crystal  symmetry  theory  remark  B/G  P-wave velocity V_P [km/s]  v_t [km/s]  average elastic wave velocity v_m [km/s]  Θ_D [K]  κ_L,min [W/(m·K)]
VSbSe3  Pnma  r²SCAN+rVV10  -  1.56  3.39  1.99  2.21  229  0.50
La2Pd4Zn3Ga  P-4m2  DFT-r2SCAN  metallic, and in good metals electrons carry most of the heat  8.26  3.74  1.21  1.38  152  0.48
CuHgSI  Pna21  r²SCAN+rVV10  -  3.08  2.92  1.39  1.56  158  0.36
CaRhAl4  Pmma, #51  DFT-r2SCAN  metallic, and in good metals electrons carry most of the heat  1.52  6.46  3.83  4.24  478  1.1